First-principles data

Sr(OH)$_{2}$·H$_{2}$O (space group Cm) | r2SCAN+rVV10 | unit cell volume (Z = 2): 163.5 Å³